First-principles data

Task: estimate the r²SCAN result for rhombohedral CdLi2P2Zn (R3m).
Answer: m*_DOS (electrons) 0.15 m0, effective density of states for electrons at room temperature 1.5e+18 per cm³, energy offset of the second conduction band from the first 0.86 eV, effective mass of holes 0.42 m0, hole DOS mass mdh 1.1 m0 and NV (300 K) 2.9e+19 per cm³

Task: estimate the r²SCAN result for orthorhombic Ba2CsN15 (Pnma).
Answer: m*_DOS (electrons) 1.3 m0, effective density of states for electrons at room temperature 3.8e+19 per cm³, energy offset of the second conduction band from the first 0.01 eV, effective mass of holes 7.8 m0, hole DOS mass mdh 5.7 m0 and NV (300 K) 3.4e+20 per cm³

Q: What does r²SCAN give for rhombohedral Ca3F3S (R-3)?
A: The m*_DOS (electrons) is 2.2 m0, the effective density of states for electrons at room temperature is 8.3e+19 per cm³, the energy offset of the second conduction band from the first is 0.34 eV, the effective mass of holes is 5.7 m0, the hole DOS mass mdh is 14 m0 and the NV (300 K) is 1.3e+21 per cm³.

Task: estimate the r²SCAN+U result for orthorhombic Cu2FeO7Sr2Y (Ima2).
Answer: m*_DOS (electrons) 2.4 m0, effective density of states for electrons at room temperature 9.1e+19 per cm³, energy offset of the next same-spin conduction band 0.00 eV, effective mass of holes 0.60 m0, hole DOS mass mdh 2.4 m0 and NV (300 K) 9.1e+19 per cm³

Task: estimate the r²SCAN+rVV10 result for triclinic C9H9N5O (P-1).
Answer: m*_DOS (electrons) 5.3 m0, effective density of states for electrons at room temperature 3e+20 per cm³, energy offset of the second conduction band from the first 0.29 eV, effective mass of holes 11 m0, hole DOS mass mdh 8.5 m0 and NV (300 K) 6.2e+20 per cm³

Task: estimate the r²SCAN+rVV10 result for KLiPu2Cl8 (P2/m).
Answer: m*_DOS (electrons) 21 m0, effective density of states for electrons at room temperature 2.4e+21 per cm³, energy offset of the next same-spin conduction band 0.16 eV, hole DOS mass mdh 32 m0, NV (300 K) 4.6e+21 per cm³ and E(VB) − E(VB−1) in the spin channel of the valence-band maximum 0.10 eV

Task: estimate the r²SCAN+rVV10 result for monoclinic C4HF3N2O (P2_1/c).
Answer: m*_DOS (electrons) 11 m0, effective density of states for electrons at room temperature 9e+20 per cm³, energy offset of the second conduction band from the first 0.00 eV, effective mass of holes 17 m0, hole DOS mass mdh 14 m0 and NV (300 K) 1.4e+21 per cm³

Q: What does r²SCAN+rVV10 give for CsCuZrSe3 (Cmcm)?
A: The m*_DOS (electrons) is 1.9 m0, the effective density of states for electrons at room temperature is 6.7e+19 per cm³, the energy offset of the second conduction band from the first is 0.00 eV, the effective mass of holes is 0.47 m0, the hole DOS mass mdh is 0.86 m0 and the NV (300 K) is 2e+19 per cm³.